First-principles data

Mg$_2$InN (No. 63) by r2SCAN => mean Bader charge (Mg) 1.64 e, mean Bader charge (In) -0.78 e, mean Bader charge (N) -2.50 e
C$_{14}$H$_{14}$N$_4$O$_6$ (No. 2), at 1 GPa by HSE06+BSE => binding energy of the lowest direct exciton 1.506 eV
TiGe$_2$N$_4$ (No. 164) by r2SCAN+rVV10 => formation energy -0.7 eV/atom
InTaOBr$_2$Cl$_2$ (No. 5) by HSE06 => calculated band gap 2.0 eV